Calculated properties

Formula & Case & Method & Remark & Average lattice thermal conductivity at 300 K from the Boltzmann transport equation with r2SCAN+U [W/(m·K)] & Minimum over directions of the lattice thermal conductivity κ$_{l}$ at 300 K from Boltzmann transport using r2SCAN with a Hubbard U correction [W/(m·K)] & Lattice thermal conductivity anisotropy κ$_{max}$/κ$_{min}$ at 300 K (r2SCAN+U, BTE) & Average κ$_{lat}$ (r2SCAN+U, 300 K, grain size 20 nm) [W/(m·K)] \\
\hline
monoclinic sodium nickel dioxide & temperature: 300, grain: 20 & Boltzmann equation in r²SCAN+U & without scattering by spins & 17.06 & 8.31 & 3.57 & 8.52 \\